First-principles data

Formula  Symmetry  Case  Method  Longest distance from Ru to its first shell of neighbours [Å]  Change in volume [%]
RuAl2  Fddd  at 2 GPa  GGA-PBEsol  2.707  -1.080